DFT (r2SCAN) run on CaLa12Ni6 (Im-3, No. 204) (remark: the magnetic order is undecided) finished: total magnetic moment per atom = 0.09 μB per atom
r2SCAN+rVV10 run on CdSb2 (Pna2_1, No. 33) finished: lattice thermal conductivity κ_a at 300 K from r2SCAN BTE calculations = 2.80 W m-1 K-1, r2SCAN lattice thermal conductivity κ_L in the b direction at 300 K from the phonon Boltzmann equation = 2.92 W m-1 K-1, lattice thermal conductivity along the c axis at 300 K (BTE, r2SCAN) = 3.15 W m-1 K-1, r2SCAN BTE mean free path Λ_50 at 50% thermal conductivity accumulation at 300 K = 140.0 nm, direction-averaged phonon thermal conductivity of the isotopically pure crystal at 300 K from the Boltzmann transport equation with r2SCAN = 2.97 W m-1 K-1, r2SCAN BTE 4ph share of heat-carrying phonon scattering at T = 300 K = 15.4 %
DFT (r2SCAN) run on YFeAl (Amm2, No. 38) finished: total magnetic moment per atom = 0.00 μB per atom; vs experiment: YFeAl (MgZn2 type, P63/mmc): saturation moment per atom = 0.033 μB
r2SCAN+U run on FeO (C2/m, No. 12), (111) slab, outermost layer FeO, subsurface FeO finished: computed E_g(surface) = 0.83 eV